Calculated properties

1. Li2CaGeO4 [I-42m], +4.5% biaxial strain in the (001) plane: PBEsol lattice strain perpendicular to the (001) planes -5.000 %